First-principles data

At the DFT-PBEsol level, IrPtSi₂ (No. 31) shows a conventional cell volume (8 atoms) of 115.4 Å³.
According to DFT (r2SCAN), Sr₃LaGe₄O₁₂ (No. 229) has a conventional cell volume (Z = 2) of 461.2 Å³.
According to PET-MAD-S 1.6 (machine-learned potential), Cd₂GeSe₄ (No. 121) has a conventional cell volume of 401.3 Å³ and a number of atoms in the cell of 14.
At the DFT-PBEsol level, Cu₄AlGaS₆ (No. 8) shows a conventional cell volume of 426.4 Å³ and a number of formula units Z of 2.